Computed values

Ti2Ga (P63/mmc) by r²SCAN → volume of the conventional unit cell (Z = 4) 197.2 Å³
Ba2ZrSnO6 (P4/mmm) by MACE-MPA-0 (machine-learned potential) → unit cell volume (10 atoms) 150.5 Å³